Simulation summary

Q: What does DFT (PBEsol) give for Ti2Ge3Si (space group No. 51)?
A: The resistivity at 300 K of a square wire 8 nm wide is 36.3 μΩ cm.